{"formula": "ZrS", "sg": "I41md", "case": "(101) surface, ending in S over Zr, from the bulk band edges", "xc": "DFT (r2SCAN)", "E_vac − E_CBM [eV]": 3.87}
{"formula": "FeAsS", "sg": "P2_1/c", "case": "(100)-oriented surface, top layer As, then Fe, from the bulk band edges", "xc": "hybrid DFT (HSE06)", "E_vac − E_CBM [eV]": 4.17}